Calculations on In4LaY (space group F-43m) with PET-MAD-S 1.6 (machine-learned potential) yield a unit cell volume (24 atoms) of 634.3 Å³. With HSE06+D3(BJ), we obtain for laitakarite (Bi4Se2S) a cell volume (hexagonal axes) of 588.2 Å³ and a number of atoms in the cell of 21.